First-principles data

| Formula | Symmetry | Case | Theory | Result |
|---|---|---|---|---|
| corundum aluminum oxide | - | H diffusing interstitially, q = +1 | r2SCAN meta-GGA | 3D migration barrier 0.88 eV |
| KZr4N5 | R-3m | - | r2SCAN+rVV10 | shear elastic modulus 103 GPa; Young's modulus 259 GPa |
| CsFeScS$_3$ | Cmcm, #63 | - | r2SCAN meta-GGA | net magnetic moment μ 0.00 μB/atom |
| In3SnO6 | Ia-3 | - | r2SCAN meta-GGA | lowest principal plasma energy 3.10 eV; middle principal plasma frequency normalised by the highest 1; solar absorption efficiency of a flat surface 58 %; visible light transmittance of a film 10 nm thick 96 %; quasi-static Q$_{LSPR}$ (−ε$_1$/ε$_2$) at 633 nm 0.00; 633 nm reflectivity 2 % |
| sodium chloride (100) on tricalcium tungstate (001) | - | - | r2SCAN+rVV10 | work of separation (WoS) 0.972 J m⁻²; shortest film–substrate distance 2.25 angstrom; interface dipole potential 0.517 eV |
| La$_4$Au$_2$O$_9$ | Pbcn, #60 | - | r2SCAN meta-GGA | oxygen 2p occupation number per atom 4.8; occupied O 2p band center relative to the valence band maximum -1.99 eV |
| FeTi2Ge2 | P4/mbm | - | r2SCAN meta-GGA | net magnetic moment μ 0.42 μB/atom |
| C$_{18}$H$_4$F$_4$N$_4$S$_4$ | P-1, #2 | - | r2SCAN+D3(BJ) | calculated direct band gap 1.632 eV |